| compound | space group | method | remark | result |
|---|---|---|---|---|
| Mg3SSeTe | Cm | mBEEF | - | unit-cell volume 325.2 Å³; number of formula units Z 2 |
| orthorhombic silicon phosphide | Cmc21 | BLYP | it relaxed far from the starting structure | unit-cell volume (48 atoms) 1733 Å³ |
| Na2InAlSe4 | I-4 | r²SCAN | - | unit-cell volume (16 atoms) 451.4 Å³; volume per atom 28.21 Å³ |
| CoNi3Mn4 | Im-3m | r²SCAN | - | unit cell volume 196.4 Å³; number of atoms in the cell 16 |
| Mg2Zn3S2Se3 | R3m | GGA-PBEsol | - | volume of the conventional unit cell (hexagonal axes) 673.1 Å³; number of formula units Z 3 |
| LaAgZnAs2 | P3m1 | PET-MAD-S 1.6 (machine-learned potential) | - | unit cell volume 113.7 Å³; number of formula units Z 1 |
| orthorhombic zinc silicon nitride | - | r²SCAN | - | unit cell volume (Z = 4) 164.4 Å³; volume per atom 10.27 Å³ |
| MoAg | Pm-3m | RPBE | - | unit cell volume 34.04 Å³; number of atoms in the cell 2 |
| HfZrNbN3 | P3m1 | PET-OMat-S (machine-learned potential) | - | unit-cell volume (Z = 1) 69.67 Å³; volume per atom 11.61 Å³ |
| Y3GeTeSe | C2 | r2SCAN+SOC | - | unit-cell volume (Z = 2) 317.3 Å³; volume per atom 26.44 Å³ |
| Ta3Ir4Al | P4/mmm | SOGGA | - | volume of the conventional unit cell 119.7 Å³; number of atoms in the cell 8; volume per atom 14.96 Å³ |
| CsYSTe | R3m | TM | - | cell volume (hexagonal axes) 397.3 Å³; number of formula units Z 3 |
| Sr2CuO2Cl | R-3m | HSE06+D3 | - | unit cell volume (hexagonal axes, 18 atoms) 369.4 Å³; volume per atom 20.52 Å³ |
| NiCu4Al5 | P3m1 | PET-OMat-S (machine-learned potential) | - | unit cell volume 135.5 Å³; number of atoms in the cell 10 |
| PbZnSe2 | P4/mmm | PET-OMat-S (machine-learned potential) | - | unit cell volume (4 atoms) 101.6 Å³; volume per atom 25.39 Å³ |
| Na3Pd | I4/mmm | r²SCAN | - | cell volume 182.4 Å³; number of formula units Z 2; volume per atom 22.80 Å³ |
| MgCrP | Pnma | r²SCAN | - | unit cell volume 189.4 Å³; number of atoms in the cell 12; volume per atom 15.78 Å³ |
| CsSn2(AsO4)3 | R-3c | r²SCAN | - | unit cell volume (hexagonal axes, 108 atoms) 1671 Å³ |
| Cu2GaBTeSe3 | P1 | PET-MAD-S 1.6 (machine-learned potential) | - | unit-cell volume (Z = 1) 164.4 Å³ |
| HgMgSeTe | P4/mmm | GGA-PBE | - | volume of the unit cell 103.3 Å³; number of formula units Z 1 |
| Sr2Pb(AsO4)2 | R-3m | r²SCAN | - | volume of the unit cell (hexagonal axes) 547.2 Å³; number of formula units Z 3 |
| AtBr2Cl | Cmc21 | PET-MAD-S 1.6+D3(BJ) (machine-learned potential) | - | volume of the conventional unit cell (16 atoms) 536.9 Å³ |
| LuInF6 | Fm-3m | r2SCAN0 | - | unit-cell volume (32 atoms) 585.9 Å³; volume per atom 18.31 Å³ |
| Sn3Se4Te2 | P-3m1 | SCAN+rVV10 | - | cell volume 254.4 Å³; number of atoms in the cell 9; volume per atom 28.26 Å³ |
| Cu5InO4 | P21/c | r²SCAN | - | unit cell volume 1006 Å³; number of formula units Z 8 |
| Zr2Ge | I4/mcm | r²SCAN | - | conventional cell volume 240.5 Å³; number of atoms in the cell 12 |
| FrCs2I3Cl6 | C2/m | HSE | - | volume of the unit cell (Z = 2) 917.8 Å³; volume per atom 38.24 Å³ |
| CrAlGe | Fdd2 | r²SCAN | - | unit cell volume 353.0 Å³; number of formula units Z 8; volume per atom 14.71 Å³ |
| Sr2Pt4AuSb3 | P-4m2 | r²SCAN | - | volume of the unit cell (10 atoms) 228.2 Å³ |
| AgLaO2 | R-3m | SevenNet-0 (machine-learned potential) | - | volume of the unit cell (hexagonal axes) 237.8 Å³; number of formula units Z 3; volume per atom 19.81 Å³ |
| Sr2RhO5 | Pna21 | r²SCAN | - | cell volume 857.6 Å³; number of atoms in the cell 64; volume per atom 13.40 Å³ |
| Ca2BiSb2 | Immm | r2SCAN+SOC | - | cell volume V 305.5 Å³; number of formula units Z 2; volume per atom 30.55 Å³ |